Simulation summary

[r2SCAN meta-GGA] Fe5Si3(211) surface (space group Im-3m), a half layer of Fe2Si2 termination above Fe3Si: outward displacement of the outermost Fe atoms relative to the slab centre = -0.01 Å, outward displacement of the outermost Si atoms relative to the slab centre = 0.10 Å
[r2SCAN+rVV10 with HSE06 band edges] titanium(0001) (P6_3/mmc)/Ga4GeO8(20-1) (C2/m) (remark: this method failed a lab check: a barrier's change between two metals on one substrate): n-SBH = 0.41 eV, p-SBH = 3.83 eV
[r2SCAN+rVV10 with HSE06 band edges] aluminum fluoride (0001) (R-3c) on a tellurium trioxide (0001) (R-3c) substrate, fit 3: VBO (AlF3 − TeO3) = -1.91 eV, CBO (AlF3 − TeO3) = 5.69 eV
[r2SCAN meta-GGA] Hf2VRu (space group P4/mmm) (remark: not the ground state): bulk elastic modulus = 158 GPa
[r2SCAN meta-GGA] TiPd2 (space group I4/mmm), Ti 2p core level, reference: titanium, in space group 194: XPS binding energy referenced to E_F = 454.44 eV, core-level shift = 0.64 eV, core-level binding energy shift due to initial-state effects = 0.69 eV, final-state screening contribution to the chemical shift = -0.05 eV
[r2SCAN+U] Li3Mo(PO4)2 (space group C2/m): net spin moment = 0.00 μB/atom
[r2SCAN meta-GGA] Y2ScN3 (space group Immm): bulk elastic modulus = 180 GPa
[HSE06 + SOC] Sr2ScTaS6 (space group P2_1/c): thermopower of the undoped material at 900 K assuming DOS-proportional scattering = -126 uV/K
[r2SCAN+rVV10] MnZn4Po5 (space group I-4): average volume per atom = 31.7 A^3/atom
[SCAN+rVV10] Mo2CrMn (space group Fm-3m): calculated band gap = 0.00 eV
[r2SCAN meta-GGA] Hf5Al3N (space group P6_3/mcm): main component V_zz of the EFG tensor at Al = 1.72 ×10²¹ V/m², η_Q(Al) = 0.02, magnitude of the Al quadrupole coupling constant = 6.09 MHz, highest Al NQR frequency = 1.83 MHz, main component V_zz of the EFG tensor at N = -1.42 ×10²¹ V/m², η_Q(N) = 0.00
[r2SCAN+rVV10] DyTmH2Cl4 (space group P-6m2): m_e* in the ab plane = 2.3 m0, electron mass parallel to the c-axis = 7.2 m0